Simulation summary

When ScCrO4Cl [C2/m] is calculated with DFT (r2SCAN), the volume of the conventional unit cell is 398.2 Å³, the number of atoms in the cell is 28 and the volume per atom is 14.22 Å³.
When LiTa3B8 [P6/mmm] is calculated with DFT (r2SCAN), the unit-cell volume is 110.3 Å³ and the number of atoms in the cell is 12.
We ran DFT (r2SCAN) on BaCa4Zn [P4/mmm] and found that its volume of the conventional unit cell (6 atoms) is 236.8 Å³.
We ran DFT (LDA) on CdZn2Se3 [Imm2] and found that its conventional cell volume (Z = 2) is 281.3 Å³.
We ran DFT-PBE on V2TaMoP4 [P-6m2] and found that its unit cell volume (Z = 2) is 229.3 Å³ and its volume per atom is 14.33 Å³.
When Sb2OSSe [C2/m] is calculated with BEEF-vdW, the unit cell volume (20 atoms) is 501.5 Å³.
When Al2Ga3N5 [Imm2] is calculated with DFT-PBEsol, the conventional cell volume is 220.1 Å³ and the number of formula units Z is 2.
We ran r2SCAN+D3(BJ) on ordered ScTe0.75S2.25 [Cm] and found that its volume of the unit cell is 648.3 Å³, its number of atoms in the cell is 32 and its volume per atom is 20.26 Å³.
When Sc3Tl2 [Immm] is calculated with DFT (r2SCAN), the volume of the unit cell (Z = 4) is 468.0 Å³.
When NaPdTe [P4/nmm] is calculated with DFT (r2SCAN), the cell volume V is 139.1 Å³ and the number of atoms in the cell is 6.
When RhCo3 [P-6m2] is calculated with SCAN, the volume of the unit cell is 46.10 Å³ and the number of atoms in the cell is 4.
We ran DFT-PBEsol on ZrTi6SnSi3 [R3m] and found that its volume of the unit cell (hexagonal axes, Z = 3) is 537.1 Å³.
When GeSi7C8 [P3m1] is calculated with DFT-PBE, the cell volume is 171.2 Å³ and the number of formula units Z is 1.
We ran DFT (r2SCAN) on Ag6SeSF2 [P1] and found that its unit-cell volume is 187.1 Å³, its number of atoms in the cell is 10 and its volume per atom is 18.71 Å³.
We ran DFT-PBE on Cs4Pb4Sn5 [I4mm] and found that its unit cell volume (26 atoms) is 1257 Å³ and its volume per atom is 48.35 Å³.
We ran r2SCAN+rVV10 on MoSi7Se8S7Cl [P1] and found that its volume of the conventional unit cell is 588.7 Å³ and its number of formula units Z is 1.
We ran DFT (r2SCAN) on CdZnSeS [P3m1] and found that its volume of the conventional unit cell is 96.16 Å³, its number of atoms in the cell is 4 and its volume per atom is 24.04 Å³.
When NbAlCo [P63/mmc] is calculated with DFT (r2SCAN), the unit cell volume (Z = 2) is 84.59 Å³.
When KPa2ScP4 [R-3m] is calculated with DFT (r2SCAN), the volume of the unit cell (hexagonal axes, 48 atoms) is 1147 Å³ and the volume per atom is 23.89 Å³.
We ran DFT (r2SCAN) on Cu3Si [P63/mmc] and found that its unit cell volume is 92.88 Å³ and its number of formula units Z is 2.
When Mn2Al3Ga3 [C222] is calculated with hybrid DFT (HSE06) (remark: doubtful), the unit cell volume is 257.5 Å³ and the number of atoms in the cell is 16.
When YScS3 [Fddd] is calculated with DFT (r2SCAN), the unit-cell volume (Z = 16) is 1913 Å³ and the volume per atom is 23.91 Å³.
We ran DFT-PBEsol on TaNb3Ru12 [Im-3m] and found that its volume of the conventional unit cell is 457.2 Å³ and its number of formula units Z is 2.
We ran DFT-PBE on RuMoN2 [R-3m] and found that its unit cell volume (hexagonal axes) is 119.5 Å³ and its number of atoms in the cell is 12.
When RuPd2NiGe2 [P-4m2] is calculated with hybrid DFT (HSE06), the volume of the conventional unit cell (Z = 1) is 85.57 Å³.
When Ba3SnO3Te [P63mc] is calculated with DFT (r2SCAN), the unit cell volume (Z = 2) is 440.2 Å³ and the volume per atom is 27.51 Å³.
We ran SevenNet-l3i5 (machine-learned potential) on cinnabar-phase HgSe [P3121] and found that its cell volume V (6 atoms) is 151.8 Å³.
We ran DFT-PBEsol on Au2Cu2InAg [I4mm] and found that its volume of the conventional unit cell is 202.3 Å³, its number of formula units Z is 2 and its volume per atom is 16.86 Å³.
We ran DFT-PBEsol on rutile (TiO2) and found that its cell volume V (Z = 2) is 61.95 Å³ and its volume per atom is 10.33 Å³.
When Mg3RuPd2InGa2 [Amm2] is calculated with DFT-PBEsol, the cell volume is 300.2 Å³ and the number of formula units Z is 2.
When WTi2ZrC4 [R3m] is calculated with DFT (r2SCAN), the volume of the unit cell (hexagonal axes, 24 atoms) is 260.7 Å³.
We ran SOGGA on LiSnAs [R-3m] and found that its volume of the unit cell (hexagonal axes) is 384.6 Å³, its number of atoms in the cell is 18 and its volume per atom is 21.37 Å³.